| compound | symmetry | theory | result |
|---|---|---|---|
| YPtZnGe2 | No. 119 | r²SCAN | V_zz(Ge) 5.42 ×10²¹ V/m²; magnitude of the Ge quadrupole coupling constant 25.7 MHz; frequency of the uppermost Ge NQR line 4.28 MHz |
| thorium oxide sulfide | No. 129 | r²SCAN | V_zz(Th) 2.36 ×10²¹ V/m²; η of the EFG at Th 0.00; magnitude of the Th quadrupole coupling constant 178 MHz; frequency of the uppermost Th NQR line 53.4 MHz; V_zz(O) 0.62 ×10²¹ V/m²; η of the EFG at O 0.00 |
| K3GaCl6 | No. 36 | r²SCAN+rVV10 | V_zz(Ga) -1.99 ×10²¹ V/m²; η of the EFG at Ga 0.43; magnitude of the Ga quadrupole coupling constant 8.23 MHz; frequency of the uppermost Ga NQR line 4.24 MHz |
| barium diuranate | No. 141 | r²SCAN | V_zz(Ba) 1.61 ×10²¹ V/m²; η of the EFG at Ba 0.00; magnitude of the Ba quadrupole coupling constant 9.18 MHz; frequency of the uppermost Ba NQR line 4.59 MHz; V_zz(U) -85.8 ×10²¹ V/m²; η of the EFG at U 0.16 |
| Ca2CoIr3Ge4 | P-4m2 | r²SCAN | V_zz(Ca) 1.15 ×10²¹ V/m²; η of the EFG at Ca 0.21; magnitude of the Ca quadrupole coupling constant 1.13 MHz; frequency of the uppermost Ca NQR line 0.242 MHz; V_zz(Co) -4.13 ×10²¹ V/m²; η of the EFG at Co 0.04 |
| La6RuBi2 | No. 189 | r²SCAN+rVV10 | V_zz(Ru) 7.67 ×10²¹ V/m²; η of the EFG at Ru 0.48; magnitude of the Ru quadrupole coupling constant 85.3 MHz; frequency of the uppermost Ru NQR line 24.6 MHz; V_zz(Bi) -4.79 ×10²¹ V/m²; η of the EFG at Bi 0.91 |
| V2Fe5 | I4/mmm | r²SCAN | V_zz(V) 2.24 ×10²¹ V/m²; η of the EFG at V 0.00; magnitude of the V quadrupole coupling constant 2.81 MHz; frequency of the uppermost V NQR line 0.603 MHz |
| ScHf3Zn8 | No. 156 | r²SCAN | V_zz(Sc) -0.15 ×10²¹ V/m²; η of the EFG at Sc 0.00; magnitude of the Sc quadrupole coupling constant 0.821 MHz; frequency of the uppermost Sc NQR line 0.176 MHz |
| SrAc2Se4 | I-42d | r²SCAN+rVV10 | V_zz(Se) -3.45 ×10²¹ V/m²; η of the EFG at Se 0.69 |
| VHSe | P21/m | r²SCAN+rVV10 | V_zz(V) -4.64 ×10²¹ V/m²; η of the EFG at V 0.27; magnitude of the V quadrupole coupling constant 5.83 MHz; frequency of the uppermost V NQR line 1.24 MHz; V_zz(H) -0.49 ×10²¹ V/m²; η of the EFG at H 0.16 |
| RbYGeS4 | P21/m | r²SCAN+rVV10 | V_zz(Rb) 2.58 ×10²¹ V/m²; η of the EFG at Rb 0.13; magnitude of the Rb quadrupole coupling constant 8.33 MHz; frequency of the uppermost Rb NQR line 4.18 MHz; V_zz(Y) 6.49 ×10²¹ V/m²; η of the EFG at Y 0.97 |
| YbAg2 | No. 139 | r²SCAN | V_zz(Ag) -1.15 ×10²¹ V/m²; η of the EFG at Ag 0.08 |